[r2SCAN] Al6Ba6Ca2O18Sr (R-3m), temperature: 600: largest principal value of the r2SCAN BTE lattice thermal conductivity tensor at 600 K = 1.19 W/(m K), κL (avg., isotopically pure, 600 K, r2SCAN-BTE) = 1.16 W/(m K), four-phonon contribution to the total scattering rate of heat-carrying phonons at 600 K (BTE, r2SCAN) = 20.0 %, phonon mean free path at which the normalized cumulative κL reaches 0.5 (BTE with r2SCAN, T = 600 K) = 9.9 nm, lattice thermal conductivity along the a axis at 600 K from the Boltzmann transport equation with r2SCAN = 1.19 W/(m K), b-axis κl at T = 600 K obtained by solving the BTE with the r²SCAN functional = 1.19 W/(m K)